| Formula | Space group | Theory | Result |
|---|---|---|---|
| Ni2GeSi | P21 | MACE-MPA-0 (machine-learned potential) | volume of the conventional unit cell 96.80 Å³; number of atoms in the cell 8; volume per atom 12.10 Å³ |
| Ga2N5Sc3 | I-4m2 | SevenNet-l3i5 (machine-learned potential) | volume of the conventional unit cell 270.7 Å³; number of formula units Z 2 |
| θ-NTa | - | DFT (r2SCAN) | volume of the conventional unit cell 21.54 Å³; number of atoms in the cell 2; volume per atom 10.77 Å³ |
| La2Si2Sn | P4/mbm | DFT (r2SCAN) | volume of the conventional unit cell 256.8 Å³; number of atoms in the cell 10 |
| AlHS | P1 | rev-vdW-DF2 | volume of the conventional unit cell 114.8 Å³; number of formula units Z 2 |
| K3P | P6/mmm | DFT (r2SCAN) | volume of the conventional unit cell 188.2 Å³; number of atoms in the cell 4 |
| chalcopyrite GaLiTe2 | I-42d | DFT (r2SCAN) | volume of the conventional unit cell (Z = 4) 480.6 Å³ |
| CuIr3 | R-3m | DFT (r2SCAN) | volume of the conventional unit cell (hexagonal axes) 163.9 Å³; number of formula units Z 3 |